Simulation summary

We ran PBE0 on the (F_i + O_F) complex in fluorite calcium fluoride (remark: O_F–F_i(-2) is lower with its parts further apart) and found that its trap level Et − Ev (1-/2-) is 5.23 eV.

When Ti2Ru3Bi2 intermetallic in R3m is calculated with DFT (r2SCAN), the computed band-gap energy is 0.5 eV.

We ran hybrid DFT (HSE06) on potassium ferrate in Pnma and found that its computed minimum direct band gap is 3.53 eV.

When Hf3Al3C5(0001) on TiS3(001) is calculated with r²SCAN+rVV10 (remark: this method failed a lab check: work of separation), the work of separation is 2.15 J m⁻².

When ErNi2Si2 in I4/mmm is calculated with DFT (r2SCAN), the shear elastic modulus is 77.3 GPa, the Young's modulus is 198 GPa, the ν is 0.28, the density is 7.80 g/cc, the B is 151 GPa and the A^U is 0.18.

When FeNi5 intermetallic in P-62m is calculated with PBEsol+DMFT, the maximum PM-phase persistent d-shell moment is 2.517 Bohr magnetons and the largest instantaneous d-shell magnetic moment is 2.751 Bohr magnetons.

When C6H4CuN6O2 in P21/m is calculated with r²SCAN+rVV10, the bulk modulus K is 25 GPa.

We ran DFT (r2SCAN) on D022 Ga3Ta and found that its ΔHf is -0.2 eV per atom.